First-principles data

Compound, Space group, Method, Worst-axis ρ0λ [×10⁻¹⁶ Ω m²]
SrAg2Zn4, I4/mmm, r²SCAN, 15.3
BaMg4In2, R-3m, r²SCAN, 35.2
SrY5S6, "C2/m, monoclinic", r²SCAN, 18.1
Sr2RhAg, "Amm2, orthorhombic", r²SCAN, 102